{"formula": "PtZn4", "sg": "I4/m", "xc": "DFT (r2SCAN)", "atomic volume [Å³/atom]": 14.0}
{"formula": "TaNiB", "sg": "Cmcm", "case": "(170)-oriented surface, no spin", "xc": "r²SCAN+rVV10", "surface formation energy [J m-2]": 3.61}
{"formula": "Zn2TeSe", "sg": "P3m1", "case": "electrons as charge carriers", "xc": "r²SCAN + spin-orbit coupling", "300 K Seebeck coefficient when doped to 1e+18 carriers per cubic centimeter [uV/K]": -242, "300 K Seebeck coefficient when doped to 1e+19 carriers per cubic centimeter [uV/K]": -88, "300 K Seebeck coefficient when doped to 1e+20 carriers per cubic centimeter [uV/K]": -25}
{"formula": "Ba2AlGe", "sg": "Amm2", "xc": "DFT (r2SCAN)", "unscreened Drude plasma frequency ħω_p [eV]": 1.64, "minimum Drude plasma frequency over polarization directions [eV]": 0.68, "lowest plasmon excitation energy [eV]": 9.81, "interband threshold energy Eib [eV]": 0.30, "total solar absorptance of an opaque surface [%]": 58, "T_vis of a 10 nm film [%]": 34}
{"formula": "RbNaLaBr5", "sg": "C2/c", "xc": "r²SCAN+rVV10", "average QTAIM charge of Rb [e]": 0.87, "average QTAIM charge of Na [e]": 0.87, "average QTAIM charge of La [e]": 2.03, "average QTAIM charge of Br [e]": -0.75}
{"formula": "TiTa3Mo4", "sg": "P4/mmm", "xc": "DFT (r2SCAN)", "K0 [GPa]": 222}
{"formula": "CsLuTe2", "sg": "P6_3/mmc", "xc": "r²SCAN+SOC", "conduction-band effective mass [m₀]": 0.44}
{"formula": "Co2AgAl4", "sg": "R-3m", "case": "neutral silver vacancy (V_Ag), 28-atom cell, from the pure elements", "xc": "PET-OMat-S (machine-learned potential)", "E_form [eV]": 0.60}
{"formula": "La2InO2", "sg": "I4/mmm", "xc": "DFT (r2SCAN)", "K0 [GPa]": 56}
{"formula": "MgAsP", "sg": "I2_12_12_1", "case": "1 + 1 superlattice", "xc": "SG4", "shear sound speed (polycrystalline) [km s⁻¹]": 2.248, "Debye temperature (elastic) [K]": 267.7}
{"formula": "iodosodalite (Na4Al3Si3O12I)", "xc": "DFT (r2SCAN)", "E_above_hull [meV per atom]": 0.0, "cohesion energy [eV/atom]": 5.68, "density [g/cm3]": 2.62, "E_form (SOC) [eV/atom]": -2.873}
{"formula": "BaPdSn2Si", "sg": "I4mm", "xc": "DFT (r2SCAN)", "minimum Pd–Si interatomic distance [Å]": 2.41, "minimum Pd–Sn interatomic distance [Å]": 2.73, "minimum Ba–Si interatomic distance [Å]": 3.50}
{"formula": "Rb3TlBe2F8", "sg": "P-3m1", "xc": "hybrid DFT (HSE06)", "calculated minimum direct band gap [eV]": 6.31, "calculated fundamental gap including spin–orbit effects [eV]": 6.01, "calculated minimum direct band gap with spin-orbit coupling [eV]": 6.04}
{"formula": "NbVO4", "sg": "C2/c", "xc": "r²SCAN+U", "magnetization M [μ_B/atom]": 0.00}
{"formula": "Hf2TaCo", "sg": "P4/mmm", "xc": "DFT (r2SCAN)", "magnetization M [μ_B/atom]": 0.23}
{"formula": "Cd2SnGeAs4", "sg": "I-4", "case": "at 600 K", "xc": "r²SCAN+rVV10", "intragranular κ_lat along the a axis (grain size 100 nm) [W/(m K)]": 1.6, "b-axis lattice thermal conductivity of a single 100 nm grain [W/(m K)]": 1.6, "intragrain lattice thermal conductivity along c for a grain size of 100 nm [W/(m K)]": 1.5}
{"formula": "Rb2KHg2Cl7", "sg": "I4/mmm", "xc": "r²SCAN+rVV10 shifted to the HSE06 gap", "calculated offset of the absorption onset above the band gap [eV]": 1.37, "direct absorption onset at α = 10 μm⁻¹ [eV]": 3.52, "optical absorption coefficient for vertical transitions at a wavelength of 589 nm [per μm]": 0.00, "ideal solar cell efficiency for a 0.5 μm thick absorber with direct absorption only [%]": 2.1}
{"formula": "hexagonal KSnAs (10-10) on a tetragonal BaTiO3 (100) substrate", "xc": "r²SCAN+rVV10 with HSE06 band edges", "Ev(film) - Ev(substrate) [eV]": 3.36, "Ec(film) - Ec(substrate) [eV]": 0.935}
{"formula": "alpha-As2Te3", "sg": "C2/m", "xc": "HSE06+D3", "lowest zone-center optical phonon frequency (negative if imaginary) [1/cm]": 37.70}
{"formula": "TiPdAl2", "sg": "P4/mmm", "xc": "DFT (r2SCAN)", "n(Ti 3d) per atom summed over filled states": 3.0, "occupied Ti 3d band center relative to the Fermi level [eV]": -1.59, "n(Pd 4d) per atom summed over filled states": 9.2, "occupied Pd 4d band center relative to the Fermi level [eV]": -3.78, "n(Al 3p) per atom summed over filled states": 2.3, "occupied Al 3p band center relative to the Fermi level [eV]": -3.39}
{"formula": "Ba6PN2F3", "sg": "C2/m", "xc": "hybrid DFT (HSE06)", "calculated minimum direct band gap [eV]": 1.86, "calculated fundamental gap including spin–orbit effects [eV]": 1.86}
{"formula": "NaReF8", "sg": "P4/nmm", "xc": "DFT (r2SCAN)", "calculated electronic band gap [eV]": 2.14}
{"formula": "BaPt2SnSb", "sg": "P2_1/m", "xc": "DFT (r2SCAN)", "n(Sn 5p) per atom summed over filled states": 2.9, "occupied Sn 5p band center relative to the Fermi level [eV]": -3.24, "n(Sb 5s) per atom summed over filled states": 1.7, "occupied Sb 5s band center relative to the Fermi level [eV]": -9.72, "n(Sb 5p) per atom summed over filled states": 3.6, "occupied Sb 5p band center relative to the Fermi level [eV]": -3.67}
{"formula": "Ag2CrCO2F6", "sg": "P-1", "xc": "DFT (r2SCAN)", "remark": "the magnetic order is undecided", "magnetization M [μ_B/atom]": 0.17}
{"formula": "BaSrGeS4", "sg": "P21/m", "case": "-0.8% uniaxial strain along [100]", "xc": "DFT (PBEsol)", "hole effective mass mh* harmonically averaged over directions [m₀]": 0.569, "ΔE vs. the undeformed cell [meV per atom]": 0.270, "stress along the uniaxial loading direction (positive for tension) [GPa]": -0.302}
{"formula": "K2MgCl4", "sg": "I4/mmm", "xc": "r²SCAN+rVV10", "density of states effective mass for electrons [m₀]": 0.42, "effective density of states in the conduction band at room temperature [cm^-3]": 6.9e+18, "gap to the next-higher conduction band [eV]": 0.89, "hole eff. mass [m₀]": 3.0, "hole density-of-states effective mass [m₀]": 4.7, "valence band effective density of states Nv at room temperature [cm^-3]": 2.6e+20}
{"formula": "Sr4AgCu3", "sg": "Pmm2", "case": "+0.5% uniaxial strain along [100]", "xc": "DFT (r2SCAN)", "lattice parameter a [Å]": 4.476, "cell length b [Å]": 4.501, "lattice parameter c [Å]": 11.59, "density [g/cm3]": 4.614, "average nearest-neighbour interatomic distance [Å]": 2.895, "minimum first-shell distance around Cu [Å]": 2.529}
{"formula": "Sc3Ir4Zn", "sg": "R-3m", "xc": "DFT (r2SCAN)", "unscreened Drude plasma frequency ħω_p [eV]": 5.73, "minimum Drude plasma frequency over polarization directions [eV]": 5.66, "lowest plasmon excitation energy [eV]": 12.98, "plasmonic FOM (−Re ε/Im ε) at 633 nm": 0.32, "total solar absorptance of an opaque surface [%]": 40, "T_vis of a 10 nm film [%]": 32}
{"formula": "CoNiIr", "sg": "Imm2", "xc": "DFT (r2SCAN)", "ε2 at 0.5 eV excluding the intraband (Drude) term": 100, "ε2 at 0.75 eV excluding the intraband (Drude) term": 85, "ε2 at 1 eV excluding the intraband (Drude) term": 63, "ε2 at 1.25 eV excluding the intraband (Drude) term": 49, "ε2 at 1.5 eV excluding the intraband (Drude) term": 40, "ε2 at 2 eV excluding the intraband (Drude) term": 29}
{"formula": "Ga2At3", "sg": "I4_1/amd", "case": "-1.5% biaxial strain in the (110) plane", "xc": "DFT (r2SCAN)", "lowest zone-center optical phonon frequency (negative if imaginary) [1/cm]": -44.76}
{"formula": "Rh3Ga3Ge4", "sg": "Im-3m", "case": "(211)-oriented surface", "xc": "DFT (r2SCAN)", "electron work function [eV]": 4.48}
{"formula": "MoN2", "sg": "P-6m2", "case": "electrons as charge carriers", "xc": "r²SCAN + spin-orbit coupling", "remark": "The undoped crystal's own electrons and holes change the coefficient by 10 μV/K or more up to 10¹⁸ per cm³ at 900 K, and the second set's often at heavier doping and lower temperature too. Those values hang on the gap, and on giving electrons and holes the same relaxation time. r2SCAN usually makes a gap too narrow. HSE06 gives these bands a gap of 1.17 eV", "300 K Seebeck coefficient when doped to 1e+18 carriers per cubic centimeter [uV/K]": -524, "300 K Seebeck coefficient when doped to 1e+19 carriers per cubic centimeter [uV/K]": -329, "300 K Seebeck coefficient when doped to 1e+20 carriers per cubic centimeter [uV/K]": -162, "300 K Seebeck coefficient when doped to 1e+21 carriers per cubic centimeter [uV/K]": -86}